Simulation summary

lanthanum osmium indium germanide La6OsInGe in #71 by r²SCAN → unit cell volume (36 atoms) 1138 Å³, volume per atom 31.62 Å³